Computed values

HSE06 run on orthorhombic lithium oxide Li2O (#62) finished: theoretical VBM–CBM gap = 7.54 eV [expt.: Li2O (Fm-3m): band gap = 8.0 eV (single crystal)]
r2SCAN+rVV10 run on monoclinic copper cadmium chloride CuCdCl4 (#15) finished: ΔE_hull = 26 meV per atom, cohesive energy (E_coh) = 2.88 eV/atom, calculated density = 3.87 g/cc
G0W0 from r2SCAN run on BaZn3O4 (P21/m) finished: bandgap calculated with G0W0 = 3.77 eV
r2SCAN run on orthorhombic intermetallic LaAg2In3 (#71) finished: real dielectric function ε1(633 nm) = -13, imaginary part of the dielectric function at 633 nm = 21
PBEsol run on tetragonal intermetallic CaIn3Zn (#107) finished: lowest optical-branch frequency at the BZ center (negative for an imaginary mode) = 48.20 cm-1, ρab (phonon-limited, 300 K) = 9.774 μΩ·cm, c-axis ρe-ph at 300 K = 40.73 μΩ·cm, dimensionless electron–phonon coupling λel-ph = 0.275, electronic mean free path at T = 300 K = 17.59 nm
LDA (VWN) run on AuCu3Hg4 (P4/mmm) finished: mean density of states in a window of roughly ±0.2 eV centred on EF = 0.288 states/eV per atom
HSE06 + spin-orbit coupling run on orthorhombic ordered Cd0.2Zn0.8Te0.8S0.2 (#44), valence-band holes finished: 300 K Seebeck coefficient when doped to 1e+18 carriers per cubic centimeter = 407 uV/K, 300 K Seebeck coefficient when doped to 1e+19 carriers per cubic centimeter = 223 uV/K, 300 K Seebeck coefficient when doped to 1e+20 carriers per cubic centimeter = 90 uV/K, 300 K Seebeck coefficient when doped to 1e+21 carriers per cubic centimeter = 26 uV/K
r2SCAN with HSE06 band edges run on monoclinic AgSnO5P (#15), Cr_Sn (remark: further charges may be stable) finished: (0/-) charge transition level above the VBM = 1.53 eV, (0/-) charge transition level below the CBM = 1.66 eV
r2SCAN+rVV10 run on trigonal sodium silver plutonium bromide NaAgPuBr6 (#163) finished: electron effective mass = 9.50 m₀
r2SCAN run on monoclinic ZnCu2GeTe3S (#8) finished: cell parameter a = 8.230 angstrom, b = 8.302 angstrom, length of lattice vector c = 7.087 angstrom, calculated density = 5.691 g/cc, average nearest-neighbour interatomic distance = 2.404 angstrom, conventional-cell β = 125.0 degrees
r2SCAN+U run on tetragonal manganese gallium niobium oxide MnGaNbO6 (#102) finished: electron DOS mass mde = 0.99 m₀, effective conduction band density of states (300 K) = 2.5e+19 per cm³, CB1–CB2 separation within the CBM spin channel = 0.34 eV, hole effective mass mh* = 1.7 m₀, hole DOS effective mass = 1.7 m₀, effective valence band density of states (300 K) = 5.7e+19 per cm³
r2SCAN+U run on tetragonal BaNdCuO5B (#100) finished: electric field gradient (EFG) Vzz at barium nuclei = 8.02 ×10²¹ V/m², EFG asymmetry parameter η at the Ba site = 0.00, size of the Ba NMR quadrupolar coupling CQ = 45.8 MHz, max. NQR freq. (Ba) = 22.9 MHz, electric field gradient (EFG) Vzz at copper nuclei = -10.2 ×10²¹ V/m², EFG asymmetry parameter η at the Cu site = 0.09
r2SCAN run on tetragonal intermetallic Ti2Ir3Ga (#123) finished: mean density of states in a window of roughly ±0.2 eV centred on EF = 0.999 states/eV per atom
DD-RSH-CAM run on 8H-ZnS (#186), S_Zn, site 2b at 1/3 2/3 0.75 finished: (-/2-) charge transition level above the VBM = 2.73 eV, (-/2-) charge transition level below the CBM = 1.37 eV
r2SCAN run on orthorhombic potassium gold sulfide KAuS5 (#72) finished: theoretical VBM–CBM gap = 1.98 eV
r2SCAN+U run on LiNbO3-type ULiO3 finished: electric field gradient (EFG) Vzz at lithium nuclei = 0.26 ×10²¹ V/m², EFG asymmetry parameter η at the Li site = 0.00, size of the Li NMR quadrupolar coupling CQ = 0.252 MHz, max. NQR freq. (Li) = 0.126 MHz, electric field gradient (EFG) Vzz at oxygen nuclei = 1.51 ×10²¹ V/m², EFG asymmetry parameter η at the O site = 0.47
r2SCAN run on trigonal zinc platinum plutonium oxide ZnPtPuO6 (#163) finished: electron effective mass = 41.00 m₀
HSE06 run on monoclinic AgSbSe3 (#12) finished: theoretical VBM–CBM gap = 0.00 eV
r2SCAN run on tetragonal barium iron arsenide BaFe2As2 (#139), neutral v_Fe, Fe-rich finished: ΔEf without atomic relaxation = 0.84 eV, change in total magnetic moment = 3 μ_B
r2SCAN run on orthorhombic lanthanum tin nitride La7Sn3N2 (#65) finished: La 5d electron count per atom (filled states) = 1.9, EF-referenced center of mass of the occupied La 5d partial DOS = -2.01 eV, La 4f electron count per atom (filled states) = 0.2, EF-referenced center of mass of the occupied La 4f partial DOS = -1.83 eV, Sn 5s electron count per atom (filled states) = 1.4, EF-referenced center of mass of the occupied Sn 5s partial DOS = -7.09 eV
r2SCAN+rVV10 run on cubic HfN (100) covered by cubic NiAl (110) finished: interface separation energy = 2.42 J/m^2, smallest cross-interface atomic separation = 1.99 angstrom, contact potential difference Φ(NiAl) − Φ(HfN) = 2.74 eV
r2SCAN run on tetragonal strontium silicide Sr3Si2 (#127) finished: Si 3p electron count per atom (filled states) = 3.8, EF-referenced center of mass of the occupied Si 3p partial DOS = -1.73 eV
r2SCAN run on monoclinic intermetallic Sc2Pt4Ga3 (#12) finished: average QTAIM atomic volume of Sc = 10.1 Å3, average QTAIM atomic volume of Pt = 22.5 Å3, average QTAIM atomic volume of Ga = 14.1 Å3
PET-MAD-S 1.6 (machine-learned potential) run on triclinic intermetallic Ag7Al (#2) finished: lowest optical-branch frequency at the BZ center (negative for an imaginary mode) = 58.73 cm-1
r2SCAN run on Ba3Ir4Ga4 (I-43m) finished: bulk modulus = 96 GPa
r2SCAN+SOC run on hexagonal ordered Hf0.5Ti1.5C (#194), neutral N_i, 48-atom cell, from the pure elements (remark: doubtful: it includes the strain energy of another functional's geometry) finished: ΔEf = -3.97 eV
SOGGA run on orthorhombic intermetallic SrMg2Hg6 (#71) finished: mean density of states in a window of roughly ±0.2 eV centred on EF = 0.379 states/eV per atom
r2SCAN run on Sr2Rh2Ge (C2/c) finished: electric field gradient (EFG) Vzz at strontium nuclei = 8.75 ×10²¹ V/m², EFG asymmetry parameter η at the Sr site = 1, size of the Sr NMR quadrupolar coupling CQ = 64.5 MHz, max. NQR freq. (Sr) = 9.83 MHz, electric field gradient (EFG) Vzz at rhodium nuclei = -9.60 ×10²¹ V/m², EFG asymmetry parameter η at the Rh site = 0.34
HSE06 + spin-orbit coupling run on CaSc2O4 (Fd-3m), electrons finished: 900 K Seebeck coefficient when doped to 1e+18 carriers per cubic centimeter = -677 uV/K, 900 K Seebeck coefficient when doped to 1e+19 carriers per cubic centimeter = -479 uV/K, 900 K Seebeck coefficient when doped to 1e+20 carriers per cubic centimeter = -284 uV/K, 900 K Seebeck coefficient when doped to 1e+21 carriers per cubic centimeter = -114 uV/K
HSE12s run on cubic intermetallic TiAgNiAl (#216), on the lattice of TiRhNiAl finished: magnetic moment per atom = 0.06 μB/atom
r2SCAN run on tetragonal intermetallic CrZnAl2 (#119) finished: free-carrier plasma frequency = 4.77 eV, rms Fermi velocity ⟨v_F²⟩^(1/2) = 5.59 ×10⁵ m/s, ρλ = 13.0 ×10⁻¹⁶ Ω m², minimum plasma frequency = 3.12 eV, maximum plasma frequency = 5.41 eV, ρλ product along the best axis = 10.3 ×10⁻¹⁶ Ω m²
LDA run on monoclinic potassium lead hafnium selenide K2PbHfSe4 (#10) (remark: doubtful: it includes the strain energy of another functional's geometry) finished: heat of formation = -1.14 eV/atom